First-principles data

Al$_4$O$_8$Si (C2/m), magnesium dopant on an aluminum site, 4i position, fractional coordinates 0.24, 0, 0.64
functional: r2SCAN with HSE06 band edges
remark: further charges may be stable
zero-phonon line energy E$_{ZPL}$ for capture of an electron by the defect with charge 0: 4.99 eV
reorganization energy for electron capture by the q = 0 defect: 1.35 eV
mean phonon energy ħω for electron capture at q = 0: 83 meV
lower bound on the Huang–Rhys factor S for electron capture in charge state 0: 16.3
classical barrier height E$_b$ for radiationless electron capture at defect charge 0: 2.44 eV
emission peak energy for radiative electron capture in charge state 0: 3.64 eV

Ca$_3$MgO$_4$ (Cmmm), electrons in the conduction band
functional: HSE06 + SOC
S at carrier concentration 1e+18 cm⁻³ and T = 600 K: -583 μV/K
S at carrier concentration 1e+19 cm⁻³ and T = 600 K: -386 μV/K
S at carrier concentration 1e+20 cm⁻³ and T = 600 K: -206 μV/K
S at carrier concentration 1e+21 cm⁻³ and T = 600 K: -85 μV/K